Simulation summary

crystal & symmetry & system & theory & remark & result \\
\hline
ordered YGe$_{0.5}$Si$_{0.5}$ & Amm2 & - & r²SCAN & - & wavelength (dip in reflectance) 560 nm; reflectance (dip in reflectance) 40 % \\
Ta5Ga2Sn & I4/mcm & - & r²SCAN & - & unscreened plasma energy of free electrons 3.14 eV; least unscreened plasma energy over polarisations 2.99 eV; lowest plasmon 19.56 eV; sunlight absorbed by an opaque piece 47 %; daylight through a 10 nm film 26 %; width of hyperbolic range 0.00 eV \\
TaCoIr$_2$ & I$\bar{4}$m2 & - & r²SCAN & - & lowest optical phonon at the zone centre (negative if imaginary) 110.5 cm⁻¹ \\
PbHg4Se2Te3 & R3m & - & PBE0 & - & computed smallest direct gap 0.523 eV \\
WTa$_5$C$_6$ & C222 & - & r²SCAN & - & lowest optical phonon at the zone centre (negative if imaginary) 79.63 cm⁻¹ \\
TbFeSi & P4/nmm & - & r²SCAN & - & mean Bader charge (Tb) 1.38 e; mean Bader charge (Fe) -0.17 e; mean Bader charge (Si) -1.22 e \\
YS$_2$ & P2$_1$/c & - & r²SCAN & - & electron effective mass 0.40 m_e \\
Ag$_5$MnTe$_6$ & C2/m & - & r2SCAN+rVV10 & - & formation energy -0.1 eV/atom \\
CrNb$_2$SiO$_{10}$ & P$\bar{4}$ & - & r2SCAN+rVV10 & - & formation energy -2.6 eV/atom \\
La$_4$Sc$_2$O$_9$ & P3m1 & - & GGA-PBEsol & - & static dielectric constant 30 \\
PbSiP$_2$ & I$\bar{4}$2d & - & PET-OMAD-S (machine-learned potential) & without LO-TO splitting & highest zone-center phonon 486 cm-1 \\
Tl4MnSnF12 & R-3m & +0.5% biaxial strain in the (0001) plane & r²SCAN & - & magnetic moment 0.2 μB/atom \\